Simulation summary

* Hf2SnP (P63/mmc): r2SCAN, harmonic, at constant volume harmonic heat capacity at 298 K by r2SCAN 92.0 J/(mol K)
* Pt2RhGe (Fmmm): r2SCAN, harmonic, at constant volume harmonic heat capacity at 298 K by r2SCAN 95.6 J/(mol K)
* Ca3MgPd2Ag (Cmcm): r2SCAN, harmonic, at constant volume harmonic heat capacity at 298 K by r2SCAN 167.3 J/(mol K)
* Ti13Sn8N7 (R-3m): r2SCAN, harmonic, at constant volume harmonic heat capacity at 298 K by r2SCAN 594 J/(mol K)
* InAl2N3 (Cmc21): r2SCAN, harmonic, at constant volume harmonic heat capacity at 298 K by r2SCAN 98.4 J/(mol K)
* ordered Sc1.5Al0.5N (P63/mmc), element: Al, at: M: r2SCAN, harmonic, at constant volume harmonic heat capacity at 298 K by r2SCAN 60.3 J/(mol K)
* Zr5C4O (R-3m): r2SCAN, harmonic, at constant volume harmonic heat capacity at 298 K by r2SCAN 195 J/(mol K)
* K2PdS (Cmcm): r2SCAN, harmonic, at constant volume harmonic heat capacity at 298 K by r2SCAN 95.6 J/(mol K)
* Al2SiTe (I-42d): r2SCAN+rVV10, harmonic, at constant volume harmonic heat capacity at 298 K by r2SCAN 87.6 J/(mol K)
* Y5Ge2O12 (C2/m): r2SCAN, harmonic, at constant volume harmonic heat capacity at 298 K by r2SCAN 372 J/(mol K)
* Ta16C8SbAs7 (P-6m2): r2SCAN, harmonic, at constant volume harmonic heat capacity at 298 K by r2SCAN 675 J/(mol K)
* CaYNi4 (F-43m): r2SCAN, harmonic, at constant volume harmonic heat capacity at 298 K by r2SCAN 141.0 J/(mol K)
* Mg2NCl (R-3m): r2SCAN, harmonic, at constant volume harmonic heat capacity at 298 K by r2SCAN 81.6 J/(mol K)
* HgZnGe2As4 (I-4), element: Hg: r2SCAN+rVV10, harmonic, at constant volume harmonic heat capacity at 298 K by r2SCAN 187.2 J/(mol K)
* Sr2MgRuSi2 (P4/nmm): r2SCAN, harmonic, at constant volume harmonic heat capacity at 298 K by r2SCAN 138.0 J/(mol K)
* Sc3TiCo4 (Im-3m): r2SCAN, harmonic, at constant volume harmonic heat capacity at 298 K by r2SCAN 184.0 J/(mol K)